Cs₂PtPo₂ (space group No. 71)
functional: r2SCAN+rVV10
cell volume (Z = 2): 398.6 Å³

CsCuO (space group No. 62)
functional: r2SCAN
unit cell volume: 305.6 Å³
number of atoms in the cell: 12

Ti₆BP₂ (space group No. 189)
functional: r2SCAN
conventional cell volume: 125.7 Å³
number of formula units Z: 1

TiMoGe₄ (space group No. 65)
functional: SevenNet-0 (machine-learned potential)
volume of the unit cell (Z = 2): 190.9 Å³

Li₂HfTiRh₂Pb₂ (space group No. 115)
functional: MACE-MPA-0+D3(BJ) (machine-learned potential)
unit-cell volume: 129.5 Å³
number of formula units Z: 1
volume per atom: 16.18 Å³

tetragonal SrHfO₃ (space group No. 140)
functional: PET-MAD-S 1.6+D3(BJ) (machine-learned potential)
unit-cell volume (20 atoms): 270.8 Å³

CuVF3 (space group P3)
functional: r2SCAN+U
conventional cell volume: 985.6 Å³
number of formula units Z: 16

Mg₂MnN₃ (space group No. 36)
functional: r2SCAN
conventional cell volume: 280.6 Å³
number of atoms in the cell: 24
volume per atom: 11.69 Å³